We ran MACE-MPA-0 (machine-learned potential) on Ba3SrO2I4 (Cm) and found that its volume of the conventional unit cell (20 atoms) is 724.0 Å³ and its volume per atom is 36.20 Å³.
We ran r²SCAN+rVV10 on TaCr2Mo8 (C2/m) and found that its volume of the conventional unit cell is 330.3 Å³ and its number of formula units Z is 2.
We ran DFT (PBE) on LaMgZn (P-62m) and found that its volume of the conventional unit cell is 228.7 Å³ and its number of formula units Z is 3.
When K5AgPb3I12 (P2/m) is calculated with HSEsol, the volume of the conventional unit cell is 941.6 Å³ and the number of atoms in the cell is 21.
We ran DFT (PBE) on Li5OI3 (P4/mmm) and found that its volume of the conventional unit cell (9 atoms) is 187.7 Å³ and its volume per atom is 20.86 Å³.
We ran r2SCAN meta-GGA on Fe5Ni6Sn (C2/m) and found that its volume of the conventional unit cell is 285.2 Å³, its number of atoms in the cell is 24 and its volume per atom is 11.88 Å³.
When cubic perovskite CsCdBr3 (Pm-3m) is calculated with SCAN, the volume of the conventional unit cell is 168.7 Å³ and the number of atoms in the cell is 5.
We ran MACE-MPA-0 (machine-learned potential) on TiRuO3 (R3c) and found that its volume of the conventional unit cell (hexagonal axes) is 313.2 Å³ and its number of formula units Z is 6.